Computed values

At the DFT (r2SCAN) level, intermetallic Pa2ZnAl3 [No. 194] shows an energy above hull of 0.0 meV/atom, a cohesive energy of 4.47 eV/atom, a states at Fermi level of 0.82 per eV per atom, an unenhanced Sommerfeld coefficient of 11.64 mJ/(mol K²), a density of 8.72 g/cm³ and a formation energy with spin-orbit coupling of -0.304 eV/atom. According to DFT (r2SCAN), lanthanum germanide (La5Ge3) [No. 140] has an energy above hull of 44 meV/atom, a cohesive energy of 4.73 eV/atom, a states at Fermi level of 0.90 per eV per atom, an unenhanced Sommerfeld coefficient of 16.96 mJ/(mol K²) and a density of 6.49 g/cm³. At the DFT (r2SCAN) level, intermetallic Sc3Pd2Au3 [No. 189] shows an energy above hull of 39 meV/atom, a cohesive energy of 4.67 eV/atom, a states at Fermi level of 0.68 per eV per atom, an unenhanced Sommerfeld coefficient of 12.88 mJ/(mol K²), a density of 10.62 g/cm³ and a formation energy with spin-orbit coupling of -0.867 eV/atom. At the DFT (r2SCAN) level, intermetallic Ba5La [No. 10] shows an energy above hull of 89 meV/atom, a cohesive energy of 2.26 eV/atom, a states at Fermi level of 1.02 per eV per atom, an unenhanced Sommerfeld coefficient of 14.40 mJ/(mol K²) and a density of 3.81 g/cm³. At the DFT (r2SCAN) level, SrAgZn [P-6m2] shows an energy above hull of 10 meV/atom, a cohesive energy of 2.31 eV/atom, a states at Fermi level of 0.57 per eV per atom, an unenhanced Sommerfeld coefficient of 4.05 mJ/(mol K²) and a density of 5.56 g/cm³. At the DFT (r2SCAN) level, intermetallic CaRhIrGa2 [No. 129] shows an energy above hull of 0.0 meV/atom, a cohesive energy of 4.79 eV/atom, a states at Fermi level of 0.35 per eV per atom, an unenhanced Sommerfeld coefficient of 4.10 mJ/(mol K²), a density of 8.70 g/cm³ and a formation energy with spin-orbit coupling of -0.708 eV/atom. According to DFT (r2SCAN), La2ZnSi3 [Fmmm] has an energy above hull of 0.0 meV/atom, a cohesive energy of 4.65 eV/atom, a states at Fermi level of 0.22 per eV per atom, an unenhanced Sommerfeld coefficient of 3.06 mJ/(mol K²) and a density of 5.42 g/cm³. At the DFT (r2SCAN) level, Ba3In4Sn7 [C2/m] shows an energy above hull of 73 meV/atom, a cohesive energy of 3.16 eV/atom, a states at Fermi level of 0.36 per eV per atom, an unenhanced Sommerfeld coefficient of 12.0 mJ/(mol K²), a density of 6.47 g/cm³ and a formation energy with spin-orbit coupling of -0.410 eV/atom. At the DFT (r2SCAN) level, intermetallic CoIr3 [No. 59] shows an energy above hull of 36 meV/atom, a cohesive energy of 6.49 eV/atom, a states at Fermi level of 0.85 per eV per atom, an unenhanced Sommerfeld coefficient of 8.00 mJ/(mol K²), a density of 19.5 g/cm³ and a formation energy with spin-orbit coupling of 0.032 eV/atom. According to DFT (r2SCAN), intermetallic Sc4IrZn3 [No. 123] has an energy above hull of 18 meV/atom, a cohesive energy of 4.05 eV/atom, a states at Fermi level of 0.65 per eV per atom, an unenhanced Sommerfeld coefficient of 12.24 mJ/(mol K²), a density of 6.58 g/cm³ and a formation energy with spin-orbit coupling of -0.588 eV/atom. According to DFT (r2SCAN), lanthanum silver oxide (La2AgO2) [No. 139] has an energy above hull of 0.0 meV/atom, a cohesive energy of 5.84 eV/atom, a states at Fermi level of 0.30 per eV per atom, an unenhanced Sommerfeld coefficient of 3.60 mJ/(mol K²) and a density of 6.31 g/cm³. According to r²SCAN+rVV10, cesium rubidium hafnium bromide (CsRb2HfBr8) [No. 10] has an energy above hull of 44 meV/atom, a cohesive energy of 3.47 eV/atom, a states at Fermi level of 0.05 per eV per atom, an unenhanced Sommerfeld coefficient of 1.3 mJ/(mol K²), a density of 4.54 g/cm³ and a formation energy with spin-orbit coupling of -1.716 eV/atom.